Task: estimate the DFT-PBEsol result for MgAg2SnTe4 (I-42m, #121).
Answer: cell volume (16 atoms) 523.1 Å³

Task: estimate the DFT (LDA) result for TiTaWMo (Pm, #6).
Answer: volume of the unit cell 62.84 Å³ and number of atoms in the cell 4

Task: estimate the DFT (LDA) result for Li3AgLu4Te8 (P-3m1, #164).
Answer: unit cell volume (16 atoms) 406.3 Å³ and volume per atom 25.39 Å³

Q: What does SevenNet-l3i5 (machine-learned potential) give for CdZnIn4O8 (R3m, #160)?
A: The unit cell volume (hexagonal axes) is 581.6 Å³ and the number of formula units Z is 3.

Q: What does rVV10 give for niobium diselenide (Cm, #8)?
A: The conventional cell volume (6 atoms) is 137.2 Å³ and the volume per atom is 22.86 Å³.

Task: estimate the DFT-r2SCAN result for orthorhombic perovskite bismuth indate (Pna2_1, #33).
Answer: conventional cell volume 283.0 Å³ and number of atoms in the cell 20

Task: estimate the revPBE result for Be2(BO3)(OH) (Pbca, #61).
Answer: cell volume V (64 atoms) 563.2 Å³

Task: estimate the optB86b-vdW result for RaPdI6 (R-3m).
Answer: volume of the conventional unit cell (hexagonal axes) 908.9 Å³ and number of atoms in the cell 24

Q: What does DFT-r2SCAN give for Rb2PtH4 (I4/mmm, #139)?
A: The cell volume V (Z = 2) is 292.5 Å³ and the volume per atom is 20.89 Å³.

Q: What does r2SCAN+rVV10 give for Ge(IO3)4 (P-1)?
A: The cell volume V (17 atoms) is 244.8 Å³.

Q: What does DFT-r2SCAN give for monoclinic hafnium oxide?
A: The unit-cell volume (12 atoms) is 136.5 Å³ and the volume per atom is 11.38 Å³.

Q: What does MS2 give for B2 CoAl (Pm-3m)?
A: The unit cell volume is 22.62 Å³ and the number of formula units Z is 1.